Task: estimate the r2SCAN+U result for orthorhombic F19Fe10O (#38).
Answer: formation energy -2.5 eV per atom